First-principles data

Formula, Space group, Case, Functional, Remark, Result
CdCuSb2, Amm2, -, PBEsol, -, lowest optical phonon frequency at Γ (imaginary shown as negative) 58.72 1/cm
marcasite-type CoSb2, -, -, r²SCAN, -, volume-normalized absorption cross section of a small nanosphere in water (400–700 nm) 6.4 μm²/μm³; volume-normalized absorption cross section of a small nanosphere in water (700–1350 nm) 2.4 μm²/μm³
La6Mg23Ru, Fm-3m, -, r²SCAN, -, number of electrons outside the atoms per formula unit 1.08
CaCd2Te4Zn, R3m, -, PBEsol, -, electron effective mass 0.10 m0
MgHg2Cd2Se5, I-4m2, -, r2SCAN+rVV10 and r2SCAN, -, elastic tensor component C11 77.2 GPa; elastic tensor component C12 34.8 GPa; elastic tensor component C13 48.0 GPa; elastic tensor component C33 62.0 GPa; elastic tensor component C44 21.1 GPa; elastic tensor component C66 7.9 GPa
orthorhombic perovskite GaO3Y, -, -, r²SCAN, -, hole Fröhlich coupling constant 4.4; Fröhlich coupling constant αe 1.7
La2YScO6, P1, -, MACE-MPA-0 (machine-learned potential), -, shear sound speed (polycrystalline) 3.053 km/s; elastic Debye temperature θD 404.8 K
Sc5Ir4Sn, P4/mmm, -, r²SCAN, -, interband ε2 at 0.5 eV 54; interband ε2 at 0.75 eV 42; interband ε2 at 1 eV 46; interband ε2 at 1.25 eV 50; interband ε2 at 1.5 eV 37; interband ε2 at 2 eV 17
Cl6KMnRb, P312, -, r2SCAN+U+rVV10, -, electric field gradient (EFG) Vzz at chlorine nuclei 21.0 ×10²¹ V/m²; asymmetry parameter of the electric field gradient at Cl 0.10; Cl NQCC (absolute value) 41.6 MHz; highest Cl NQR frequency 20.8 MHz
Cs2MnP4O12, P21/c, -, r2SCAN+U, -, net spin moment 0.00 Bohr magnetons per atom
C2Ca, C2/m, -, r²SCAN, -, C–C nearest-neighbor distance 1.25 Å; nearest-neighbour Ca–C distance 2.57 Å
F2O, Pnma, at 8 GPa, r2SCAN+D3(BJ), "doubtful: the pseudopotential, basis or grid may have caused an error", relative volume change -23.92 %